Crystal; Space group; Functional; Unscreened plasma energy of free electrons [eV]; Least unscreened plasma energy over polarisations [eV]; Lowest plasmon [eV]; Plasmonic quality −ε1/ε2 at 633 nm; Sunlight absorbed by an opaque piece [%]; Daylight through a 10 nm film [%]
Mg14ZrSn; P-6m2; DFT-r2SCAN; 3.91; 2.82; 11.69; 1.0; 23; 18